Crystal; Symmetry; Method; Unit cell volume [Å³]; Number of formula units Z
CoBe2Si; I-4m2; r²SCAN; 74.08; 2